Simulation summary

r²SCAN+rVV10 predicts that Tl2S (P63/mmc) has a sliding energy barrier of 2.86 meV Å⁻² and an interlayer sliding barrier (at the harder gap if there are two) of 2.86 meV Å⁻². r2SCAN meta-GGA gives Sc4Pt2Ag3 (P-3m1) an avg. Bader charge (Sc) of 1.59 e, an avg. Bader charge (Pt) of -2.02 e and an avg. Bader charge (Ag) of -0.77 e. revTPSS predicts that Zn3As2 (P42/nmc) has a formation energy of -0.04 eV per atom. Experiment gives it a formation enthalpy of -136 kJ/mol. DFT (PBEsol) gives PdPtTe2 (P-3m1) (1/1 SL) a formation energy of -0.31 eV per atom. r2SCAN meta-GGA gives MnCr2Se2S2 (F-43m) a bulk modulus B_0 of 79 GPa. DFT-LDA predicts that Mn3Pt (P4mm) (remark: not the ground state) has a magnetic moment per atom of 0.00 μB per atom. HSE06 hybrid DFT gives Cu5Cl7 (P-1) a largest magnitude of the magnetisation integrated over one Cu-centred atomic sphere of 0.54 μ_B and a largest magnitude of the magnetisation integrated over one Cl-centred atomic sphere of 0.12 μ_B. r²SCAN+rVV10 gives BaTb2S4 (Pnma) a mass-specific isochoric heat capacity at 298 K of 0.280 J g⁻¹ K⁻¹. r²SCAN with spin–orbit coupling predicts that holes in TiS3 (P21/m) (remark: The undoped crystal's own electrons and holes change the coefficient by 10 μV/K or more up to 10¹⁹ per cm³ at 600 K and up to 10¹⁹ at 900 K, and the second set's often at heavier doping and lower temperature too. Those values hang on the gap, and on giving electrons and holes the same relaxation time. r2SCAN usually makes a gap too narrow. HSE06 gives these bands a gap of 1.08 eV) has a maximum power factor divided by relaxation time at room temperature with a Seebeck coefficient magnitude of at least 100 μV/K of 7.2 ×10¹⁰ W/(m K² s) and a maximum power factor divided by relaxation time at 600 K with a Seebeck coefficient magnitude of at least 100 μV/K of 23 ×10¹⁰ W/(m K² s). r²SCAN shifted to the HSE06 gap gives RbLiSeF6 (P312) a direct absorption onset at α = 1 μm⁻¹ of 5.83 eV, a calculated absorption onset relative to the band gap of 0.16 eV, a direct absorption onset at α = 10 μm⁻¹ of 5.93 eV, a 589 nm absorption coefficient due to k-conserving transitions of 0.00 per μm and a limiting efficiency of a 0.5-micrometre-thick solar cell based on the direct absorption spectrum of 0.0 %. r2SCAN meta-GGA predicts that Na on CdSe(000-1) has an interfacial energy of -2.70 J m⁻². r²SCAN+rVV10 gives C18H12N2O4 (C2/c) an electric field gradient V_zz at N of -2.48 ×10²¹ V/m², a N quadrupolar asymmetry parameter η_Q of 0.11, a N quadrupolar coupling constant C_Q (absolute value) of 1.22 MHz and a highest N NQR frequency of 0.950 MHz.